Simulation summary

At the DFT (r2SCAN) level, BaGe (barium monogermanide) [No. 63] shows a unit-cell volume (Z = 4) of 264.9 Å³. At the BLYP level, CaMg₂Sb₂ [No. 164] shows a unit cell volume (Z = 1) of 150.3 Å³.